DFT results

Calculations on RuP (Pnma) (pressure: 8 GPa) with PBEsol+DMFT yield a γ of 3.748 mJ/(mol K²).